## BaSr3Ti4O12 in Amm2
HSE results
magnetic moment: 0.00 μB/formula unit